First-principles data

[MS-B86bl] TiC (P-6m2): conventional cell volume = 21.76 Å³, number of atoms in the cell = 2
[rVV10] As3Te2S (P-3m1, no. 164): conventional cell volume = 315.1 Å³, number of atoms in the cell = 12
[r2SCAN+U] CuMgPu2O8 (Cmmm): conventional cell volume = 291.1 Å³, number of atoms in the cell = 24
[vdW-DF3-opt2] KTa2RuTe3 (Pm, no. 6): conventional cell volume = 371.4 Å³, number of atoms in the cell = 14
[HSE] MgMnRhPt (F-43m): conventional cell volume (16 atoms) = 238.4 Å³, volume per atom = 14.90 Å³
[SevenNet-0 (machine-learned potential)] Sc6SiTe5 (C2/m, no. 12): conventional cell volume (24 atoms) = 592.4 Å³
[PET-MAD-S 1.6 (machine-learned potential)] Sr3Au2In7 (C2/m): conventional cell volume = 640.4 Å³, number of formula units Z = 2
[r²SCAN] Cu3Co4MnO12 (Im-3, no. 204): conventional cell volume = 347.6 Å³, number of formula units Z = 2